First-principles data

| Compound | Space group | Theory | Result |
|---|---|---|---|
| Ba2AgF8 | Immm | r2SCAN meta-GGA | unit-cell volume (22 atoms) 337.5 Å³ |
| trigonal Co₂IrTi₃ | P3̄m1 | SevenNet-0 (machine-learned potential) | unit-cell volume (12 atoms) 167.7 Å³ |